rhombohedral silver bismuth sulfide (R-3m); HSE06; theoretical lowest direct band-gap energy E_dir: 1.877 eV